{"formula": "Nb2TaSiGe5", "sg": "C2", "case": "+2.4% biaxial strain in the (001) plane", "xc": "PBEsol+DMFT", "electronic heat capacity coefficient γ [mJ/(mol K²)]": 11.448}
{"formula": "Zn3Au6Ni", "sg": "P21/m", "xc": "r2SCAN", "energy above hull [meV/atom]": 54, "cohesive energy [eV/atom]": 3.08, "states at Fermi level [per eV per atom]": 0.35, "unenhanced Sommerfeld coefficient [mJ/(mol K²)]": 8.2, "density [g/cm³]": 15.19, "formation energy with spin-orbit coupling [eV/atom]": -0.128}